First-principles data

ZrMg2N2 (P-3m1) / phonons alone in r2SCAN, at 300 K / electron MFP at 300 K (r²SCAN, incl. SOC correction if any): 14.9 nm / phonon contribution to the electrical resistivity at 300 K: 16.67 micro-ohm cm
ScAg2 (I4/mmm) / phonons alone in r2SCAN, at 300 K / electron MFP at 300 K (r²SCAN, incl. SOC correction if any): 19.0 nm / phonon-limited electrical resistivity at 300 K (r2SCAN, including any spin-orbit correction): 9.20 micro-ohm cm
Ti5Si (R32) / phonons alone in r2SCAN, at 300 K / electron MFP at 300 K (r²SCAN, incl. SOC correction if any): 2.6 nm / phonon contribution to the electrical resistivity at 300 K: 77.85 micro-ohm cm